Computed values

CoPt₃Si₄Y₂ (space group P4̄m2) by r2SCAN (remark: other calculations of this phase find no net moment) => total magnetic moment per formula unit 1.05 μB
Ba₃P₄Sb₂ (space group P4/mmm) by r2SCAN => net magnetic moment 0.00 μB per formula unit
Al₃GaTe₆ (space group P1) by r2SCAN+rVV10 => magnetic moment per formula unit 0.00 μB
HfPtSi (space group Pnma) by r2SCAN => total spin moment 0.00 μB/formula unit
Cu₂GeO₄ (space group Fddd) by LDA => total spin moment per formula unit 0.00 μB
CaZn2Sc11S10 (space group P4/nmm) by r2SCAN => net moment per formula unit 0.00 μB
SrHgGa (space group P63/mmc) by r2SCAN => total spin moment 0.00 μB per formula unit
GdPd (space group Cmcm) by LAK => net magnetic moment 7.54 μB per formula unit
BaMnPbSe₃ (space group Cmcm) by r2SCAN+rVV10 => net moment 0.00 μB/formula unit
S₄SbV (space group P6̄m2) by PBE+D3(BJ) (remark: another spin order may be lower) => net magnetic moment 0.76 μB per formula unit
AlFe₆Ge (space group P4/mmm) by r2SCAN => total magnetization 15.00 μB per formula unit
MgAl (space group Pm-3m) by r2SCAN => magnetic moment 0.00 μB/formula unit
Au₇KRb₂ (space group P3̄m1) by r2SCAN => magnetic moment per formula unit 0.00 μB
Pb2FeTaO6 (space group Pmm2) by HSE12s (remark: not the ground state) => total spin moment 5.0 μB/formula unit
BaCaH₂S₂Sr (space group I4mm) by r2SCAN => magnetic moment per formula unit 0.00 μB
Co₃Ir (space group Cmc2₁) by PW91 (remark: another spin order may be lower) => total spin moment 5.25 μB per formula unit